DFT results

CaAuAl3 (I4mm) by DFT (r2SCAN) → real part of the dielectric function at 633 nm -0.85, imaginary part of the dielectric function at 633 nm 26
BaIrSn2 (Cmcm) by DFT (r2SCAN) → real part of the dielectric function at 633 nm 2.0, imaginary part of the dielectric function at 633 nm 12
CuTe (P4/nmm) by r2SCAN+rVV10 → real part of the dielectric function at 633 nm -6.8, imaginary part of the dielectric function at 633 nm 4.5
KGaSb (Pmmn) by r2SCAN+rVV10 → real part of the dielectric function at 633 nm 7.9, imaginary part of the dielectric function at 633 nm 15
SrLa2MgRh (P4/mmm) by DFT (r2SCAN) → real part of the dielectric function at 633 nm -3.0, imaginary part of the dielectric function at 633 nm 14
Ca2Pd17 (R-3m) by DFT (r2SCAN) → real part of the dielectric function at 633 nm -9.9, imaginary part of the dielectric function at 633 nm 18
ScMgAg (I4mm) by DFT (r2SCAN) → real part of the dielectric function at 633 nm -1.3, imaginary part of the dielectric function at 633 nm 10
NaYbP2S6 (P-1) by DFT (r2SCAN) → real part of the dielectric function at 633 nm 5.2, imaginary part of the dielectric function at 633 nm 0.34